r2SCAN run on Ge2P2S6 in P21/c, No. 14, temp. 300 K finished: cubic anharmonic force as a percentage of the harmonic force at classical thermal displacements = 17, four-phonon share of heat-carrying phonon scattering in per cent = 10, off-diagonal contribution to lattice thermal conductivity in percent = 10
r2SCAN+rVV10 run on SiSe2 (silicon diselenide) in I-42d, No. 122, temp. 600 K finished: cubic anharmonic force as a percentage of the harmonic force at classical thermal displacements = 22, four-phonon share of heat-carrying phonon scattering in per cent = 17, off-diagonal contribution to lattice thermal conductivity in percent = 4
r2SCAN+U run on Sr2CoSi2O7 in P-421m, at 300 K finished: cubic anharmonic force as a percentage of the harmonic force at classical thermal displacements = 14, four-phonon share of heat-carrying phonon scattering in per cent = 11, off-diagonal contribution to lattice thermal conductivity in percent = 18
r2SCAN run on Cu2HgGeSe3S in Cm, No. 8, temp. 300 K finished: cubic anharmonic force as a percentage of the harmonic force at classical thermal displacements = 24, four-phonon share of heat-carrying phonon scattering in per cent = 19, off-diagonal contribution to lattice thermal conductivity in percent = 6